Nb₆AlTe in Pm3̄, no. 200 by r2SCAN -> electric field gradient (EFG) V_zz at niobium nuclei -9.23 ×10²¹ V/m², η_Q(Nb) 0.53, modulus of the niobium nuclear quadrupole coupling e²Qq/h 71.4 MHz, maximum niobium nuclear quadrupole resonance (NQR) frequency 11.6 MHz, electric field gradient (EFG) V_zz at aluminum nuclei 0.00 ×10²¹ V/m², electric field gradient (EFG) V_zz at tellurium nuclei 0.00 ×10²¹ V/m²
TiAl on AlN(0001) by r2SCAN -> interface energy 1.96 J/m2
Ba₂UOsO₈ in P1̄, no. 2 by r2SCAN -> distance to the convex hull 67 meV atom⁻¹, atomization energy per atom 5.98 eV/atom, mass per unit volume 6.32 g/cc, SOC-corrected formation energy -2.634 eV/atom
Sc₃Mg₂Ni₂ in Cmmm, no. 65 by r2SCAN -> modulus of the nickel nuclear quadrupole coupling e²Qq/h 16.7 MHz, maximum nickel nuclear quadrupole resonance (NQR) frequency 9.19 MHz
GdCuO3 in Pnma, at 600 K by r2SCAN -> median free path of the heat carriers 20 nm, median v_g (heat carriers) 2.7 km s⁻¹, κ-weighted median phonon relaxation time 7.3 ps
CuMg₁₄ZnO₁₆ in Cmmm, no. 65 by r²SCAN+U -> ΔE vs. competing phases 14 meV atom⁻¹
Mn₂Fe₄CoPd₅ in Pmm2, no. 25 by PBEsol (remark: not the ground state) -> mass per unit volume 9.706 g/cc, nearest-neighbor distance averaged over all atoms 2.595 angstrom, lattice parameter a 2.714 angstrom, b lattice parameter 3.576 angstrom, c-axis length 16.29 angstrom, avg. distance from Pd to its 12 NNs 2.664 angstrom
film of cubic RuAl(110) on orthorhombic Sc₂S₃(001) by r²SCAN+rVV10 with HSE06 band edges (remark: this method failed a lab check: a barrier's change between two metals on one substrate) -> φ_Bn 0.21 eV, φ_Bp 1.72 eV
Ba2Sr2P2O in I4/mmm, -1% biaxial strain in the (001) plane by HSE06 -> lattice parameter a 4.815 angstrom, c-axis length 16.86 angstrom, mass per unit volume 4.484 g/cc, nearest-neighbor distance averaged over all atoms 2.801 angstrom, shortest bond length from Sr to its first coordination sphere 2.408 angstrom, maximum distance from Sr to its first-shell neighbors 2.408 angstrom
WMo₃Te₄S₄ in P6̄m2, no. 187 by r²SCAN+rVV10 -> DOS(E_F) 0.096 per eV per atom
NaSrBi in P6̄2m, no. 189 by r²SCAN+rVV10 -> density of states effective mass for electrons 0.090 m₀, effective conduction band density of states (300 K) 6.8e+17 cm⁻³, ΔE to next CB 0.54 eV, hole effective mass m_p* 0.42 m₀, valence band DOS mass 0.62 m₀, hole effective density of states (Nv) at room temperature 1.2e+19 cm⁻³
SmIr₄B₄ in P4₂/n, no. 86 by r2SCAN -> real permittivity ε′ at 633 nm 11, ε″(633 nm) 19
Sr₃Lu₄O₉ in R32, no. 155 by r2SCAN -> compression modulus 126 GPa
Sr₃Mg₉Ag₂ in Immm, no. 71 by r2SCAN -> Sr 4d partial density of states at the Fermi level per eV per Sr atom 0.99, Ag 4d partial density of states at the Fermi level per eV per Ag atom 0.029
GaSi2O6 in P-1 by r²SCAN+rVV10 -> G-modulus 35 GPa, modulus of elasticity 90 GPa
K₆VBr₈ in Fm3̄m, no. 225 by r²SCAN+SOC -> local orbital moment on V for spin quantisation along the a axis -0.010 μ_B